DFT results

vdW-DF3-opt2 gives Cd8S7O in P3m1 (remark: doubtful: it includes the strain energy of another functional's geometry) an energy of mixing from CdS and CdO in the P63mc structure of 18.91 meV/atom.